We ran DFT (PBEsol) on Au$_2$PdSn (#225) and found that its unit cell volume (Z = 4) is 279.7 Å³ and its volume per atom is 17.48 Å³.
We ran MACE-MPA-0 (machine-learned potential) on LiZn$_2$InSe$_4$ (#121) and found that its conventional cell volume (16 atoms) is 402.6 Å³.